Calculated properties

## TiHfBa2N4 (P4mm)
DFT (r2SCAN) results
ion-clamped dielectric constant: 7.03
ionic part of the relative permittivity: 22.4
refraction index: 2.65
optical birefringence: 0.123
reflectance R (hν < E_g): 0.205
electronic polarizability: 21.6 Å³ per formula unit

## SrLaAsS (R3m)
r2SCAN+rVV10 and r2SCAN results
electron polaron coupling constant α: 1.08
polaron binding energy for electrons: 32 meV
m*_pol (electron): 0.45 m0
Fröhlich electron-phonon coupling parameter for holes: 1.47
hole-polaron binding energy E_b: 44 meV
hole-polaron mass m_pol: 1.0 m0

## Pt4La4Sr (I4/m)
DFT (r2SCAN) results
remark: metallic, and in good metals electrons carry most of the heat
B/G: 2.46
longitudinal wave speed c_L: 3.04 km s⁻¹
speed of sound (transverse waves): 1.56 km s⁻¹
Debye sound velocity v_D: 1.75 km s⁻¹
Θ_D: 166 K
minimal lattice thermal conductivity (k_min): 0.35 W/(m K)

## Ta3C (R-3m)
DFT (r2SCAN) results
compression modulus: 244 GPa

## CrMnCoGe (F-43m)
DFT (r2SCAN) results
DOS(E_F): 0.37 per eV per atom

## Bi5InMg6 (P-1)
r2SCAN+rVV10 results
avg. Bader vol. (Mg): 8.3 Å3
avg. Bader vol. (In): 40.0 Å3
avg. Bader vol. (Bi): 47.1 Å3

## B2 InRh, at a temperature of 600 K
DFT (r2SCAN) results
size of cubic forces relative to harmonic forces in per cent for classical thermal motion: 26
percent of heat-carrying phonon scattering due to four-phonon processes: 23
tunnelling contribution as a percentage of thermal conductivity: 3

## Ir3RhLa6 (P21/m)
DFT (r2SCAN) results
DOS(E_F): 0.53 per eV per atom

## NbLiO2 (P63/mmc), hole-type charge carriers
HSE06+SOC results
S at carrier concentration 1e+18 cm⁻³ and T = 600 K: 552 uV/K
S at carrier concentration 1e+19 cm⁻³ and T = 600 K: 356 uV/K
S at carrier concentration 1e+20 cm⁻³ and T = 600 K: 172 uV/K
S at carrier concentration 1e+21 cm⁻³ and T = 600 K: 57 uV/K

## GaCdSbTe (R3m)
r2SCAN+rVV10 results
convex hull distance ΔE_hull: 42 meV per atom
crystal binding energy relative to isolated atoms: 2.73 eV per atom
mass per unit volume: 5.72 g/cm3
ΔH_f (incl. SOC): -0.315 eV per atom

## Cu3Si2 (R-3m)
DFT (r2SCAN) results
energy width ΔE of the hyperbolic window: 0.00 eV
average interband dielectric loss factor ε″ over the 800–2500 nm band: 69

## Ni3Lu2B6 (Cmmm)
DFT (r2SCAN) results
C11: 378 GPa
C12: 124 GPa
C13: 110 GPa
C22: 443 GPa
C23: 93.7 GPa
C33: 373 GPa

## InP (F-43m), vacancy-mediated Ge diffusion on the In sublattice, zinc-blende, q = -2
hybrid DFT (HSE06) results
3D migration energy barrier E_m: 2.74 eV
highest saddle-point energy for solute jumps: 2.78 eV

## MgCd2S3 (Immm)
DFT (r2SCAN) results
atomic volume: 19 Å³ per atom

## Sn2Ge2STe3 (R3m)
SevenNet-0 (machine-learned potential) results
Voigt–Reuss–Hill shear modulus: 11.77 GPa
Young's modulus E in the Hill approximation: 30.92 GPa
C11: 61.77 GPa
C12: 22.93 GPa
C13: 19.02 GPa
C33: 27.06 GPa

## NbAgS3 (P31)
DFT (r2SCAN) results
mass per unit volume: 4.53 g/cm3
E_hull (compound itself excluded from the hull): 36 meV per atom
crystal binding energy relative to isolated atoms: 4.38 eV per atom

## RuZr3 (Immm)
DFT (r2SCAN) results
remark: metallic, and in good metals electrons carry most of the heat
B/G: 1.99
longitudinal wave speed c_L: 5.06 km s⁻¹
speed of sound (transverse waves): 2.78 km s⁻¹
Debye sound velocity v_D: 3.10 km s⁻¹
Θ_D: 339 K
minimal lattice thermal conductivity (k_min): 0.80 W/(m K)

## AuPt2Pd9 (P4/mmm)
r2SCAN+SOC results
MAE density: 1.55 MJ/m³
magnetocrystalline anisotropy (MCA): 0.16 meV per magnetic atom
hardness parameter κ: 6.00
upper limit of the energy product: 11 kJ/m³
net spin magnetization: 0.23 T

## Ce7Li8Ge10 (Cmmm)
DFT (r2SCAN) results
per-atom electron population of the occupied Ce(5d) states: 2.2
centroid of the occupied Ce 5d PDOS (E_F = 0): -1.97 eV
per-atom electron population of the occupied Ce(4f) states: 1.1
centroid of the occupied Ce 4f PDOS (E_F = 0): -0.23 eV
per-atom electron population of the occupied Ge(4s) states: 1.4
centroid of the occupied Ge 4s PDOS (E_F = 0): -7.93 eV

## Sc2YTe4 (C2/m)
r2SCAN+rVV10 results
centroid of the occupied Te 5p PDOS (E_F = 0): -3.48 eV

## ScZr4N (C2/c)
DFT (r2SCAN) results
interband ε_2 at 0.5 eV: 55
interband ε_2 at 0.75 eV: 40
interband ε_2 at 1 eV: 30
interband ε_2 at 1.25 eV: 25
interband ε_2 at 1.5 eV: 24
interband ε_2 at 2 eV: 22

## Al3PtLu3Si2 (P-62m)
DFT (r2SCAN) results
EFG tensor eigenvalue V_zz for Lu: 4.31 ×10²¹ V/m²
Lu quadrupolar coupling constant C_Q (absolute value): 364 MHz
highest Lu NQR frequency: 77.7 MHz
EFG tensor eigenvalue V_zz for Al: -1.58 ×10²¹ V/m²
Al quadrupolar asymmetry parameter η_Q: 0.39

## NbP (I41md)
DFT (r2SCAN) results
reflectivity at 450 nm: 46 %
reflectivity at 550 nm: 50 %
reflectivity at 633 nm: 51 %
reflectivity at 650 nm: 51 %

## Ga2NiSc (Cmcm)
DFT (r2SCAN) results
ħω_max: 34 meV